Boltzmann equation in r2SCAN predicts that trigonal strontium vanadium oxide Sr₅V₃O₁₃ [P3̄] (temperature: 300) has a mean relative phonon linewidth at 300 K (r2SCAN) of 8.4 %.

Boltzmann equation in r2SCAN predicts that tetragonal strontium mercury bromide SrHgBr₄ [I4₁/a] has a mean relative phonon linewidth at 300 K (r2SCAN) of 9.5 %.